Simulation summary

When Mg<sub>3</sub>NiO<sub>4</sub> (#221) is calculated with HSE06, the phonon mean free path at 50% cumulative lattice thermal conductivity at 300 K (BTE, HSE06) is 198.7 nm and the 4ph share of the total scattering rate of heat-carrying phonons at 300 K (HSE06 phonon BTE) is 6.0 %.